Calculated properties

formula	space group	method	ΔHf [eV per atom]
trigonal Pd2AuTe6	P-31m, #162	r²SCAN+rVV10	-0.25